Calculated properties

1. rhombohedral LiNbF<sub>6</sub> (lithium hexafluoroniobate) (R-3): r2SCAN+D4 density 3.45 g/cm³, energy above competing phases -83 meV/atom
2. cubic V-Mn-Ru compound VMnRu<sub>2</sub> (Fm-3m): r2SCAN meta-GGA volume 13 Å³ per atom